Ag2ZrHfGe4 (space group P4mm, #99)
functional: DFT-r2SCAN
mean Bader charge (Hf): 1.55 e
mean Bader charge (Zr): 1.51 e
mean Bader charge (Ag): -0.21 e
mean Bader charge (Ge): -0.66 e

CaFe8As24 (space group Pm-3)
functional: DFT-r2SCAN
energy of formation: -0.2 eV per atom

Ta2Fe4O9 (space group Cc, #9)
functional: DFT-HSE06
sizes of the largest moments within atomic spheres (Fe): 3.44 μB

T2-phase Nb5GeB2
functional: DFT-r2SCAN
volume: 14 Å³ per atom

C30H26CuN4O4 (space group P-1, #2)
functional: DFT-HSE06
theoretical band gap: 3.8 eV

Ti4ZrPb5O15 (space group Cmm2, #35), V_Zr center
functional: r2SCAN with HSE06 band edges
remark: further charges may be stable
zero phonon line (electron capture at charge 0): 2.27 eV
relaxation energy (electron capture at charge 0): 1.03 eV
mean phonon energy (electron capture at charge 0): 115 meV
classical barrier to nonradiative capture (electron capture at charge 0): 0.38 eV
emission peak if radiative (electron capture at charge 0): 1.24 eV
emission width at 300 K (electron capture at charge 0): 0.82 eV

InCa4Si (space group C2/c, #15)
functional: DFT-r2SCAN
states at the Fermi level per eV per atom of its element (Ca 3d): 0.10
states at the Fermi level per eV per atom of its element (In 5s): 0.004
states at the Fermi level per eV per atom of its element (In 5p): 0.36
states at the Fermi level per eV per atom of its element (Si 3p): 0.15

Ru2Sr2O7 (space group Fd-3m, #227)
functional: DFT-r2SCAN
elastic constant (C11): 254 GPa
elastic constant (C12): 117 GPa
elastic constant (C44): 102 GPa

DyZnTl (space group P63/mmc)
functional: DFT-r2SCAN
bulk modulus: 72 GPa

FeCl2F (space group Pnna, #52)
functional: DFT-HSE06
sizes of the largest moments within atomic spheres (Fe): 3.97 μB
sizes of the largest moments within atomic spheres (Cl): 0.21 μB

Ga6NiSr (space group P4/mmm, #123)
functional: optPBE-vdW
energy of formation: -0.4 eV per atom

HfTi8 (space group I4/mmm)
functional: DFT-r2SCAN
interband ε2 (0.5 eV): 26
interband ε2 (0.75 eV): 30
interband ε2 (1 eV): 37
interband ε2 (1.25 eV): 33
interband ε2 (1.5 eV): 24
interband ε2 (2 eV): 16